Computed values

## Sr3Mn2CmO8 [Amm2]
r²SCAN+U results
states at Fermi level with spin-orbit coupling: 0.05 per eV per atom